Computed values

When TaNb2Pd (space group Cmmm) is calculated with r²SCAN, the 11 component of the elastic stiffness tensor in Voigt notation is 240 GPa, the 12 component of the elastic stiffness tensor in Voigt notation is 165 GPa, the 13 component of the elastic stiffness tensor in Voigt notation is 170 GPa, the 22 component of the elastic stiffness tensor in Voigt notation is 285 GPa, the 23 component of the elastic stiffness tensor in Voigt notation is 125 GPa and the 33 component of the elastic stiffness tensor in Voigt notation is 299 GPa. When tetragonal CuYP2 (space group I-4m2) is calculated with r²SCAN (remark: without LO-TO splitting), the highest optical phonon frequency at Γ is 438 cm⁻¹. We ran r²SCAN on Fe4Co3NiPt4 (space group Imm2) and found that its density is 13.32 g/cc, its average nearest-neighbour interatomic distance is 2.458 Å, its unit-cell edge length a is 4.124 Å, its b lattice parameter is 10.50 Å, its c is 7.137 Å and its avg. distance from Co to its 11 NNs is 2.609 Å. We ran r2SCAN+rVV10 on rhombohedral Pb2AgKI6 (space group R3) and found that its average Bader volume of K is 21.9 Å^3, its average Bader volume of Ag is 21.4 Å^3, its average Bader volume of Pb is 27.3 Å^3 and its average Bader volume of I is 51.0 Å^3. When Nb5Rh6Cu (space group Immm) is calculated with r²SCAN, the free-carrier plasma frequency is 3.16 eV, the r.m.s. Fermi speed is 2.91 ×10⁵ m/s, the interconnect figure of merit ρλ is 16.3 ×10⁻¹⁶ Ω m², the lowest plasma frequency ω_p is 2.50 eV, the maximum Drude plasma frequency is 3.70 eV and the figure of merit ρλ along the optimal transport axis is 12.9 ×10⁻¹⁶ Ω m². We ran r2SCAN with HSE06 band edges on interstitial oxygen in triclinic Al4Ba3O9 (space group P-1) (remark: further charges may be stable) and found that its no-phonon line energy for electron trapping by the defect in charge state 0 is 2.73 eV and its classical nonradiative multiphonon (NMP) barrier for electron capture in charge state 0 is 0.01 eV. We ran r²SCAN on tetragonal GaIn5S8 (space group I-4) (+2% uniaxial strain along [110], other dimensions held) and found that its average nearest-neighbour interatomic distance is 2.469 Å, its minimum first-shell distance around Ga is 2.322 Å and its d_max from Ga to its first coordination shell is 2.323 Å. We ran r²SCAN on orthorhombic W3Nb (space group Immm) (at 4 GPa) and found that its frequency of the lowest Γ-point optical mode (negative values denote imaginary frequencies) is 156.8 cm⁻¹.